First-principles data

At the r²SCAN+U level, K2MoF6 in C2/m shows a unit cell volume of 338.8 Å³ and a number of atoms in the cell of 18.

At the r2SCAN level, monoclinic Cs₂TlPu₃O₁₂ in C2/m shows a conventional cell volume (Z = 2) of 646.2 Å³ and a volume per atom of 17.95 Å³.

According to r2SCAN, monoclinic Ca₂LaRuO₆ in P2₁ has a unit cell volume of 264.8 Å³ and a number of atoms in the cell of 20.

According to r²SCAN+U, monoclinic K₂FeVO₅ in C2 has a conventional cell volume of 631.1 Å³ and a number of atoms in the cell of 36.